At the hybrid DFT (HSE06) level, cubic barium difluoride shows a frequency of the highest optical mode at Γ with LO–TO splitting of 336 cm^-1 and an ωLO(Γ) of 336 cm^-1. As measured, it has a zone-centre LO phonon of 334 cm⁻¹ (fluorite, far-IR reflectance). According to BLYP, BN [F-43m] has a frequency of the highest optical mode at Γ with LO–TO splitting of 1244 cm^-1 and an ωLO(Γ) of 1244 cm^-1. In experiments on it, the zone-centre LO phonon is 1305 cm⁻¹ (cubic, zinc blende, 298 K, Raman scattering). At the r2SCAN+rVV10 level, CaF2 (calcium difluoride) [Fm-3m, No. 225] shows a frequency of the highest optical mode at Γ with LO–TO splitting of 483 cm^-1 and an ωLO(Γ) of 483 cm^-1. Experiment gives CaF2 (Fm-3m) a zone-centre LO phonon of 475 cm⁻¹ (fluorite, 298 K).